Simulation summary

According to DFT-r2SCAN, TaVGe4 in C2/m has a density of states at the Fermi energy of 0.33 per eV per atom.

At the DFT-r2SCAN level, V2MnNi9 in P4/mmm shows a density of states at the Fermi energy of 0.36 per eV per atom.

At the DFT-r2SCAN level, PdAg4Au in C2/m shows a density of states at the Fermi energy of 0.25 per eV per atom.

At the DFT-r2SCAN level, Ti2Ta4C3As3 in C2/c shows a density of states at the Fermi energy of 0.22 per eV per atom.

At the r2SCAN+U+rVV10 level, Rb2MnInBr6 in Fm-3m shows a density of states at the Fermi energy of 0.12 per eV per atom.

At the DFT-r2SCAN level, Pt3Cu8 in C2/m shows a density of states at the Fermi energy of 0.30 per eV per atom.

According to DFT-r2SCAN, MgAg2 in I4/mmm has a density of states at the Fermi energy of 0.29 per eV per atom.

At the DFT-r2SCAN level, Ca2RhPt4Ge3 in P-4m2 shows a density of states at the Fermi energy of 0.53 per eV per atom.

According to DFT-r2SCAN, Th2AlSi2 in Immm has a density of states at the Fermi energy of 0.50 per eV per atom.

According to DFT-r2SCAN, AgCu2TeSe in P2_1/m has a density of states at the Fermi energy of 0.41 per eV per atom.

According to DFT-r2SCAN, SrPd5P3 in Cmcm has a density of states at the Fermi energy of 0.35 per eV per atom.

At the DFT-r2SCAN level, CaPtGa2Al in Imm2 shows a density of states at the Fermi energy of 0.36 per eV per atom.